DFT results

rhombohedral InHg₂AgY₄ (R3̄m) by PET-MAD-S 1.6 (machine-learned potential) → unit cell volume (hexagonal axes) 607.2 Å³, number of atoms in the cell 24
cubic Ga₃La (Pm3̄m) by PBEsol → unit cell volume 84.89 Å³, number of atoms in the cell 4
orthorhombic SbNS₂Cl₆ (Immm) by r²SCAN+rVV10 → unit cell volume 504.0 Å³, number of formula units Z 2
cubic Na₃SI (Pm3̄m) by PET-OMAD-S (machine-learned potential) → unit cell volume (5 atoms) 145.5 Å³
monoclinic AlLaSe₃ (C2/m) by r²SCAN+rVV10 → unit cell volume 524.2 Å³, number of formula units Z 4, volume per atom 26.21 Å³
Ba5Pu3O12 (P-62m) by r2SCAN → unit cell volume (20 atoms) 357.8 Å³, volume per atom 17.89 Å³
KRb2TlCl6 (R-3) by HSE06 → unit cell volume (hexagonal axes) 1009 Å³, number of formula units Z 3, volume per atom 33.63 Å³
trigonal Mg₃Zn₃Se₅Te (P3m1) by r2SCAN → unit cell volume 306.2 Å³, number of atoms in the cell 12